ScZrCu (Fmmm) by DFT-r2SCAN -> scandium 3d density of states at the Fermi energy per eV per scandium atom 0.36, zirconium 4d density of states at the Fermi energy per eV per zirconium atom 0.68, copper 3d density of states at the Fermi energy per eV per copper atom 0.049
Pd4Au3Sb (I4/mmm) by DFT-r2SCAN -> palladium 4d density of states at the Fermi energy per eV per palladium atom 0.28, gold 5d density of states at the Fermi energy per eV per gold atom 0.10, antimony 5s density of states at the Fermi energy per eV per antimony atom 0.10, antimony 5p density of states at the Fermi energy per eV per antimony atom 0.48
HfZrZn6 (P-6m2) by DFT-r2SCAN -> hafnium 5d density of states at the Fermi energy per eV per hafnium atom 1.12, zirconium 4d density of states at the Fermi energy per eV per zirconium atom 1.13, zinc 3d density of states at the Fermi energy per eV per zinc atom 0.016
Mg7Rh (R-3m) by DFT-r2SCAN -> rhodium 4d density of states at the Fermi energy per eV per rhodium atom 0.52
YCo4Si (P-6m2) by DFT-r2SCAN -> yttrium 4d density of states at the Fermi energy per eV per yttrium atom 0.28, cobalt 3d density of states at the Fermi energy per eV per cobalt atom 0.63, silicon 3p density of states at the Fermi energy per eV per silicon atom 0.34
TiZn6Al (Cmmm) by DFT-r2SCAN -> titanium 3d density of states at the Fermi energy per eV per titanium atom 1.14, zinc 3d density of states at the Fermi energy per eV per zinc atom 0.008, aluminum 3p density of states at the Fermi energy per eV per aluminum atom 0.12
Ti3Pt4Al (Pmma) by DFT-r2SCAN -> titanium 3d density of states at the Fermi energy per eV per titanium atom 1.05, platinum 5d density of states at the Fermi energy per eV per platinum atom 0.26, aluminum 3p density of states at the Fermi energy per eV per aluminum atom 0.21
La6SnSe3S2 (C2/m) by r²SCAN+rVV10 -> lanthanum 5d density of states at the Fermi energy per eV per lanthanum atom 0.63, lanthanum 4f density of states at the Fermi energy per eV per lanthanum atom 0.14, tin 5s density of states at the Fermi energy per eV per tin atom 0.002, tin 5p density of states at the Fermi energy per eV per tin atom 0.18, selenium 4p density of states at the Fermi energy per eV per selenium atom 0.061, sulfur 3p density of states at the Fermi energy per eV per sulfur atom 0.046
YNb2N4 (Cmcm) by DFT-r2SCAN -> yttrium 4d density of states at the Fermi energy per eV per yttrium atom 0.024, niobium 4d density of states at the Fermi energy per eV per niobium atom 0.44, nitrogen 2p density of states at the Fermi energy per eV per nitrogen atom 0.070
EuGe (Cmcm) by DFT-r2SCAN -> europium 5d density of states at the Fermi energy per eV per europium atom 0.43, europium 4f density of states at the Fermi energy per eV per europium atom 0.89, germanium 4s density of states at the Fermi energy per eV per germanium atom 0.006, germanium 4p density of states at the Fermi energy per eV per germanium atom 0.17
Sc5Ru6Si (Immm) by DFT-r2SCAN -> scandium 3d density of states at the Fermi energy per eV per scandium atom 0.23, ruthenium 4d density of states at the Fermi energy per eV per ruthenium atom 0.64, silicon 3p density of states at the Fermi energy per eV per silicon atom 0.20
NdNi9Si2 (I41/amd) by DFT-r2SCAN -> neodymium 5d density of states at the Fermi energy per eV per neodymium atom 0.28, nickel 3d density of states at the Fermi energy per eV per nickel atom 0.62, silicon 3p density of states at the Fermi energy per eV per silicon atom 0.17